With r2SCAN with HSE06 band edges, we obtain for O vacancy in LaVO4 (P21/c) (site 4e at 0.39 0.22 0.12) (remark: further charges may be stable) a unpaired electrons (charge +2) of 0.00 and a unpaired electrons (charge +1) of 1.
Calculations on Sb on the Sn site (SbSn) in BiSnSbO6 (P-31c, no. 163) with r2SCAN with HSE06 band edges yield a unpaired electrons (charge +1) of 0.00, a unpaired electrons (charge 0) of 1 and a unpaired electrons (charge -1) of 0.00.
With r2SCAN with HSE06 band edges, we obtain for C substituting for Sb (CSb) in half-Heusler HfCoSb a unpaired electrons (charge 0) of 1 and a unpaired electrons (charge -1) of 0.00.
With r2SCAN with HSE06 band edges, we obtain for interstitial Si (Si_i) in orthorhombic Ba2SiO4 (Pnma, no. 62) a unpaired electrons (charge +4) of 0.00, a unpaired electrons (charge +2) of 0.00, a unpaired electrons (charge +1) of 1, a unpaired electrons (charge -1) of 1 and a unpaired electrons (charge -2) of 0.00.
With r2SCAN with HSE06 band edges, we obtain for an interstitial F atom (F_i) in ZnInGaO4 (R3m, no. 160) (remark: further charges may be stable) a unpaired electrons (charge 0) of 1 and a unpaired electrons (charge -1) of 0.00.
With r2SCAN with HSE06 band edges, we obtain for Fe substituting for Ca (FeCa) in Sr2CaO3 (P-3m1, no. 164) a unpaired electrons (charge +3) of 3, a unpaired electrons (charge +2) of 4, a unpaired electrons (charge +1) of 5, a unpaired electrons (charge 0) of 4 and a unpaired electrons (charge -1) of 3.
With r2SCAN+rVV10 with HSE06 band edges, we obtain for interstitial Te (Te_i) in Ca5MgTe6 (C2/m, no. 12) (remark: further charges may be stable) a unpaired electrons (charge +2) of 0.00, a unpaired electrons (charge +1) of 1, a unpaired electrons (charge 0) of 0.00 and a unpaired electrons (charge -2) of 0.00.
With r2SCAN with HSE06 band edges, we obtain for interstitial O (O_i) in Ca2MgO3 (P-3m1, no. 164) (remark: further charges may be stable) a unpaired electrons (charge +1) of 1, a unpaired electrons (charge 0) of 0.00 and a unpaired electrons (charge -2) of 0.00.
With r2SCAN with HSE06 band edges, we obtain for C substituting for N (CN) in cubic GaN (remark: further charges may be stable) a unpaired electrons (charge 0) of 1 and a unpaired electrons (charge -1) of 0.00.
With r2SCAN with HSE06 band edges, we obtain for Pt vacancy in Na2PtSe2 (Cmc21) (remark: further charges may be stable) a unpaired electrons (charge 0) of 0.00, a unpaired electrons (charge -1) of 1 and a unpaired electrons (charge -2) of 0.00.
Calculations on a Ni-site vacancy (VNi) in BaNiO2 (Cmcm, no. 63) with r2SCAN with HSE06 band edges (remark: further charges may be stable) yield a unpaired electrons (charge -1) of 1 and a unpaired electrons (charge -2) of 0.00.
With r2SCAN+rVV10 with HSE06 band edges, we obtain for Hf on Ge's site in Ge4Se3S (P-1) (site 2i at 0.24 0.62 0.62) (remark: further charges may be stable) a unpaired electrons (charge +2) of 0.00 and a unpaired electrons (charge +1) of 1.